Calculations on RhZnF6 [R-3] with AM05 yield a total magnetic moment per formula unit of 1.00 μB.
With r2SCAN+rVV10, we obtain for FeSe2 [P-3m1] a total magnetic moment per formula unit of 0.00 μB.
With PBE, we obtain for Be2La2I [P6_3/mmc] a total magnetic moment per formula unit of 0.00 μB.
Calculations on BiNaO3 [R-3c] with HSE06 yield a total magnetic moment per formula unit of 0.00 μB.
With rVV10+U+SOC, we obtain for AlInEuGe2 [P3m1] (remark: another spin order may be lower) a total magnetic moment per formula unit of 6.96 μB.
Calculations on Ti2Pb3O7 [Pmm2] with r2SCAN+rVV10 yield a total magnetic moment per formula unit of 0.00 μB.
With r2SCAN, we obtain for Fe2Li3Si2O8 [Pc] (remark: another spin order may be lower) a total magnetic moment per formula unit of 0.63 μB.
Calculations on Ni5Pt6Si [Cmmm] with r2SCAN (remark: another spin order may be lower) yield a total magnetic moment per formula unit of 5.54 μB.
Calculations on C14 Laves phase Fe2Nb [P6_3/mmc] with r2SCAN+D4 yield a total magnetic moment per formula unit of 4.42 μB.
With HSE06, we obtain for AgCoF5 [C2/c] a total magnetic moment per formula unit of 0.00 μB.
With r2SCAN+rVV10, we obtain for Pu2GaKCl8 [P2/m] a total magnetic moment per formula unit of 10.00 μB.
With r2SCAN+rVV10, we obtain for orthorhombic CrI2 (remark: other calculations of this phase find no net moment) a total magnetic moment per formula unit of 4.00 μB.
With r2SCAN+rVV10, we obtain for Lu2O3 [Pnma] a total magnetic moment per formula unit of 0.00 μB.
Calculations on BiMnAlO5 [Pbam] with r2SCAN+U yield a total magnetic moment per formula unit of 0.00 μB.
Calculations on Tl-1212 Cu2PrBa2TlO7 with r2SCAN (remark: 4f moments left out) yield a total magnetic moment per formula unit of 0.00 μB.
With r2SCAN, we obtain for Ta2Ti4Sr4NaKN12 [P4/nmm] a total magnetic moment per formula unit of 0.00 μB.